First-principles data

potassium germyl (KGeH3) [P2_1/m], In atom occupying a Ge lattice site (In(Ge)), site fraction 1/6 by DFT (PBEsol) (remark: doubtful) => calculated widest gap near the Fermi level 1.094 eV
chalcopyrite silver aluminum sulfide [I-42d], Al interstitial (Al(i)) by r²SCAN with HSE06 band edges => transition level above valence band (+3/+2) 1.24 eV, transition level below conduction band (+3/+2) 1.92 eV, transition level above valence band (+2/+1) 1.55 eV, transition level below conduction band (+2/+1) 1.60 eV, transition level above valence band (+1/0) 2.51 eV, transition level below conduction band (+1/0) 0.64 eV